FeNi3B2 (iron nickel boride) [#42]; r²SCAN; average volume per atom 9 A^3/atom
CaCoRuGe2 (calcium cobalt ruthenium germanide) [#5]; r²SCAN; ΔH_f -0.5 eV/atom
Sc8Ti9SnB36 (scandium titanium tin boride) [#166]; r²SCAN; ΔH_f -0.9 eV/atom
N3 O1 Ti4 [#221], at T = 300 K; r²SCAN (remark: metallic, and in good metals electrons carry most of the heat; the lattice part leaves out scattering by electrons, so may be too high); electronic thermal conductivity LσT at 300 K (Wiedemann–Franz) 26 W/(m K); phonon thermal conductivity (κ_ph) 57 W/(m K); lattice contribution to thermal conductivity in the isotopically pure limit 65 W/(m K); lattice thermal conductivity of a polycrystal with 100 nm grains 22 W/(m K); phonon thermal diffusivity 17 mm²/s; isochoric heat capacity Cv 3.31 MJ/(m³ K); anharmonic phonon linewidth as a percentage of phonon frequency (weighted by heat capacity) 0.94
Nb3 O24 P6 Zr1(10-14) surface [#146], terminated by Nb2O4 over O and, on the other side, terminated by ZrNbO4 over O; r²SCAN; average surface formation energy 1.17 J/m2; mean tensile surface stress averaged over in-plane directions 0.3 N/m
Hf-Ti-Zn compound HfTi5Zn6 [#71]; r²SCAN; (ρλ)_max (worst transport axis) 67.2 ×10⁻¹⁶ Ω m²
Tl3Zn2VF9 (thallium zinc vanadium fluoride) [#164]; HSE06; calculated minimum direct band gap 2.56 eV; calculated SOC-corrected band gap 2.40 eV
Pd1 Rb2 S1 Se1 [#44]; PBEsol; ΔH_f -0.9 eV/atom
MgMnScS4 [C2/c]; r²SCAN; second-order elastic constant C46 0.0 GPa
La-Mg-Al compound LaMg9Al3 [#12]; r²SCAN; 5d-projected electron count per La site in the occupied bands 3.0; E_F-referenced center of mass of the occupied La 5d partial DOS -1.58 eV; 4f-projected electron count per La site in the occupied bands 0.1; E_F-referenced center of mass of the occupied La 4f partial DOS -1.02 eV; 3p-projected electron count per Al site in the occupied bands 3.3; E_F-referenced center of mass of the occupied Al 3p partial DOS -2.82 eV
Bi2 S1 Se2 [#166], electron transport; r2SCAN + spin-orbit coupling (remark: The undoped crystal's own electrons and holes change the coefficient by 10 μV/K or more up to 10¹⁸ per cm³ at 300 K, up to 10¹⁹ at 600 K and up to 10¹⁹ at 900 K, and the second set's often at heavier doping and lower temperature too. Those values hang on the gap, and on giving electrons and holes the same relaxation time. r2SCAN usually makes a gap too narrow. HSE06 gives these bands a gap of 0.13 eV); (PF/τ)_max (300 K, abs(S) ≥ 100 μV/K) 1.5 ×10¹⁰ W/(m K² s); (PF/τ)_max (600 K, abs(S) ≥ 100 μV/K) 6.2 ×10¹⁰ W/(m K² s)
Ge8 Si1 Sn3 [#156], sheared by +4.5% between the [11-20] and [0001] axes; GFN1-xTB (tight binding); lowest optical phonon frequency at Γ (imaginary shown as negative) 24.43 cm^-1